Computed values

yttrium sesquioxide (space group P42/mcm) was studied in r2SCAN, where its magnetic moment equals 0.00 Bohr magnetons per atom.
Tb3Ni4As4 (space group Immm) was studied in r2SCAN (remark: 4f moments left out), where its magnetic moment equals 0.00 Bohr magnetons per atom.
Within PBEsol+SOC, AgMnSe2 (space group I-42d) (remark: not the ground state) is found to have a magnetic moment of 0.00 Bohr magnetons per atom.
cupric sulfate (space group P-42c) was studied in r2SCAN, where its magnetic moment equals 0.00 Bohr magnetons per atom.
Within r2SCAN+rVV10, RbGaSb4 (space group Pnma) is found to have a magnetic moment of 0.00 Bohr magnetons per atom.
Cs3La2PaS6 (space group C2/m) was studied in r2SCAN+rVV10, where its magnetic moment equals 0.00 Bohr magnetons per atom.
Within r2SCAN+rVV10, As3O2S3 (space group I4/mmm) is found to have a magnetic moment of 0.00 Bohr magnetons per atom.
Zr2V3Fe (space group R-3m) was studied in r2SCAN, where its magnetic moment equals 0.18 Bohr magnetons per atom.
Within r2SCAN+U, K4PuO5 (space group P-1) is found to have a magnetic moment of 0.20 Bohr magnetons per atom.
InRh5S8 (space group F-43m) was studied in r2SCAN, where its magnetic moment equals 0.14 Bohr magnetons per atom.
La4Ti9Si4O30 (space group C2/m) was studied in r2SCAN+U, where its magnetic moment equals 0.09 Bohr magnetons per atom.
Within r2SCAN+U, Mg14NiVO16 (space group Pmmm) is found to have a magnetic moment of 0.00 Bohr magnetons per atom.
KCuPtS3 (space group P-31m) was studied in r2SCAN, where its magnetic moment equals 0.00 Bohr magnetons per atom.
AgCdGaS3 (space group Cm) was studied in r2SCAN, where its magnetic moment equals 0.00 Bohr magnetons per atom.
Nd2PtCu (space group Amm2) was studied in r2SCAN, where its magnetic moment equals 1.85 Bohr magnetons per atom.
Within PBEsol, IrNi (space group Pm-3m) (using the IrAl cell parameters) is found to have a magnetic moment of 0.00 Bohr magnetons per atom.
Measurements on Mn3Ge (D0_22, I4/mmm) find a saturation moment per atom of 0.23 μB (298 K, composition Mn3.4Ge). L12 Mn3Ge (space group Pm-3m) was studied in PBEsol+SOC, where its magnetic moment equals 1.78 Bohr magnetons per atom.
Within r2SCAN+U, Mg2VWO6 (space group P21/c) is found to have a magnetic moment of 0.00 Bohr magnetons per atom.
Within r2SCAN+U, CsV2WO8 (space group P-3m1) is found to have a magnetic moment of 0.08 Bohr magnetons per atom.
Within r2SCAN, TmSbO4 (space group P-1) (remark: 4f moments left out) is found to have a magnetic moment of 0.00 Bohr magnetons per atom.
Within r2SCAN, FeRu5 (space group Amm2) is found to have a magnetic moment of 0.00 Bohr magnetons per atom.
Within r2SCAN+rVV10, C21N (space group P-1) is found to have a magnetic moment of 0.00 Bohr magnetons per atom.
Within HSE06, pyrochlore Mn2Sc2O7 is found to have a magnetic moment of 0.55 Bohr magnetons per atom.
CrCoB (space group Fmmm) was studied in HSE12, where its magnetic moment equals 0.70 Bohr magnetons per atom.